With r²SCAN, we obtain for TmFe4Al8 (I4/mmm) a net moment without 4f moments of 6.93 μB per formula unit, a magnetisation without 4f moments of 0.43 T and a spin polarisation at Fermi level percent without 4f moments of -45.
Calculations on Mn4Nd8Ba5O21 (I4/m) with r2SCAN+U yield a net moment without 4f moments of 0.00 μB per formula unit.
Calculations on Dy6Cu16Al7 (Fm-3m) with r²SCAN yield a net moment without 4f moments of 0.67 μB per formula unit, a magnetisation without 4f moments of 0.017 T and a spin polarisation at Fermi level percent without 4f moments of 5.
Calculations on Ga3Sm5 (P4/ncc) with r²SCAN yield a net moment without 4f moments of 0.25 μB per formula unit, a magnetisation without 4f moments of 0.014 T and a spin polarisation at Fermi level percent without 4f moments of -3.
With r²SCAN, we obtain for Fe10Er9Ge10 (Immm) a net moment without 4f moments of 0.00 μB per formula unit.
Calculations on NpPm3Cs3S8 (R-3m) with r2SCAN+rVV10 yield a net moment without 4f moments of 0.00 μB per formula unit.